r2SCAN meta-GGA run on LaZn5 (space group Cmmm) finished: energy above the convex hull = 248 meV atom⁻¹, cohesive energy of the solid = 1.98 eV atom⁻¹, electronic density of states at the Fermi level N(EF) = 0.38 per eV per atom, band value of the electronic specific heat coefficient = 5.40 mJ/(mol K²), mass per unit volume = 6.78 g cm⁻³
r²SCAN+rVV10 run on YbInBr4 (space group P2/m) finished: energy above the convex hull = 71 meV atom⁻¹, cohesive energy of the solid = 3.31 eV atom⁻¹, electronic density of states at the Fermi level N(EF) = 1.15 per eV per atom, band value of the electronic specific heat coefficient = 16.26 mJ/(mol K²), mass per unit volume = 5.13 g cm⁻³, heat of formation with spin-orbit effects included = -1.513 eV atom⁻¹
r2SCAN meta-GGA run on LiMgPdSn-type TiFeCoAl finished: lowest optical-branch frequency at the BZ center (negative for an imaginary mode) = 285.6 cm⁻¹, mean coefficient of linear thermal expansion at T = 300 K = 6.942 10⁻⁶/K, overall Grueneisen parameter (T = 300 K) = 1.451, isobaric heat capacity at 300 K = 86.40 J/(mol K), S_298.15 = 81.60 J/(mol K)
PBEsol+DMFT run on Fe2CuAl3 (space group P4/mmm) finished: Sommerfeld coefficient γ = 18.192 mJ/(mol K²)